First-principles data

HSE06 hybrid DFT predicts that β-trilithium antimonide (+2% biaxial strain parallel to (001)) has a calculated energy band gap of 1.1 eV. Experimentally, unstrained Li3Sb (β, Fm-3m) has a band gap of 1.25 eV.
HSE06 hybrid DFT gives monoclinic Pd6Au3Ga (P2_1/m) a calculated energy band gap of 0.0 eV.